We ran DFT-r2SCAN on Nb6Mn5Ru [Immm] and found that its ε″ (interband, 3 eV) is 29 and its ε″ (interband, 5 eV) is 19.